DFT results

Q: What does r2SCAN, harmonic give for trigonal Zr-Tc-Os compound Zr3TcOs2 (P-3m1, No. 164)?
A: The r2SCAN ratio of the top to the bottom of the first phonon gap (1 if gapless) is 1, the zero-point energy (ZPE) calculated with r2SCAN is 31.6 meV/atom and the S_vib(298 K, r2SCAN) is 191.4 J/(mol K).

Q: What does r2SCAN, harmonic give for tetragonal Mg-Rh-Al compound MgRh4Al3 (P4/mmm, No. 123)?
A: The r2SCAN ratio of the top to the bottom of the first phonon gap (1 if gapless) is 1.19, the zero-point energy (ZPE) calculated with r2SCAN is 44.4 meV/atom and the S_vib(298 K, r2SCAN) is 198.4 J/(mol K).

Q: What does r2SCAN, harmonic give for orthorhombic SrGeN2 (P212121, No. 19)?
A: The r2SCAN ratio of the top to the bottom of the first phonon gap (1 if gapless) is 1.03, the zero-point energy (ZPE) calculated with r2SCAN is 65.8 meV/atom, the S_vib(298 K, r2SCAN) is 84.0 J/(mol K) and the harmonic heat capacity CV at 298 K (r2SCAN) is 76.4 J/(mol K).

Q: What does r2SCAN, harmonic give for trigonal LuKP2S6 (P312, No. 149)?
A: The r2SCAN ratio of the top to the bottom of the first phonon gap (1 if gapless) is 1.09, the zero-point energy (ZPE) calculated with r2SCAN is 45.4 meV/atom and the S_vib(298 K, r2SCAN) is 305 J/(mol K).

Q: What does r2SCAN, harmonic give for tetragonal Li3PS4 (I-42m, No. 121)?
A: The r2SCAN ratio of the top to the bottom of the first phonon gap (1 if gapless) is 1.08, the zero-point energy (ZPE) calculated with r2SCAN is 54.1 meV/atom and the S_vib(298 K, r2SCAN) is 186.4 J/(mol K).

Task: estimate the r2SCAN, harmonic result for MoO3 (Cc).
Answer: r2SCAN ratio of the top to the bottom of the first phonon gap (1 if gapless) 1.54, zero-point energy (ZPE) calculated with r2SCAN 76.1 meV/atom and S_vib(298 K, r2SCAN) 74.0 J/(mol K)
As measured, MoO3 (Pnma) has a standard entropy of 18.68 cal/(mol K) (298 K).

Task: estimate the r2SCAN, harmonic result for tetragonal strontium nickel silicide (SrNiSi3) (I4mm, No. 107) (element: Ni).
Answer: r2SCAN ratio of the top to the bottom of the first phonon gap (1 if gapless) 1.05, zero-point energy (ZPE) calculated with r2SCAN 40.9 meV/atom, S_vib(298 K, r2SCAN) 133.0 J/(mol K), nickel phonon band centre ωav (r2SCAN) 200 cm-1, r²SCAN average force constant of nickel 153 N/m and RMS displacement of Ni along one axis at 0 K (r2SCAN) 0.0405 Å

Q: What does r2SCAN, harmonic give for orthorhombic holmium titanium oxide (HoTiO3) (Pnma, No. 62) (element: O)?
A: The r2SCAN ratio of the top to the bottom of the first phonon gap (1 if gapless) is 1, the zero-point energy (ZPE) calculated with r2SCAN is 61.1 meV/atom, the S_vib(298 K, r2SCAN) is 100.5 J/(mol K), the average O-projected phonon frequency (r2SCAN) is 406 cm-1, the r²SCAN average force constant of oxygen is 168 N/m and the RMS displacement of O along one axis at 0 K (r2SCAN) is 0.0547 Å.

Task: estimate the r2SCAN+rVV10, harmonic result for α-LaB3O6.
Answer: r2SCAN ratio of the top to the bottom of the first phonon gap (1 if gapless) 1.01, zero-point energy (ZPE) calculated with r2SCAN 111.1 meV/atom and S_vib(298 K, r2SCAN) 137 J/(mol K)

Task: estimate the r2SCAN+rVV10, harmonic result for orthorhombic rubidium palladium phosphide (Rb2PdP2) (Cmcm, No. 63) (element: Rb).
Answer: r2SCAN ratio of the top to the bottom of the first phonon gap (1 if gapless) 1.44, zero-point energy (ZPE) calculated with r2SCAN 28.1 meV/atom, S_vib(298 K, r2SCAN) 202.0 J/(mol K), rubidium phonon band centre ωav (r2SCAN) 73 cm-1, r²SCAN average force constant of rubidium 30 N/m and RMS displacement of Rb along one axis at 0 K (r2SCAN) 0.0554 Å

Q: What does r2SCAN, harmonic give for CoMnO4 (Cmmm)?
A: The r2SCAN ratio of the top to the bottom of the first phonon gap (1 if gapless) is 1.17, the zero-point energy (ZPE) calculated with r2SCAN is 83.8 meV/atom and the S_vib(298 K, r2SCAN) is 77.4 J/(mol K).

Task: estimate the r2SCAN, harmonic result for rhombohedral Cs-Rb-Ag-Bi compound CsRb2Ag3Bi2 (R3m, No. 160) (element: Rb).
Answer: r2SCAN ratio of the top to the bottom of the first phonon gap (1 if gapless) 1.38, zero-point energy (ZPE) calculated with r2SCAN 12.2 meV/atom, S_vib(298 K, r2SCAN) 467.2 J/(mol K), rubidium phonon band centre ωav (r2SCAN) 54 cm-1, r²SCAN average force constant of rubidium 16 N/m and RMS displacement of Rb along one axis at 0 K (r2SCAN) 0.0666 Å